Computed values

Compound  Space group  Method  Result
CaHgGeSb2  P-6m2  DFT-PBEsol  cell volume 297.9 Å³; number of atoms in the cell 10; volume per atom 29.79 Å³
RuRh5  C2/m  PET-OMat-S (machine-learned potential)  cell volume (12 atoms) 167.9 Å³; volume per atom 13.99 Å³
Fe2CoPt  R3m  DFT-PBE  cell volume (hexagonal axes, 12 atoms) 155.4 Å³
SrSiF6  R-3m  DFT-HSE06  cell volume (hexagonal axes) 286.3 Å³; number of atoms in the cell 24; volume per atom 11.93 Å³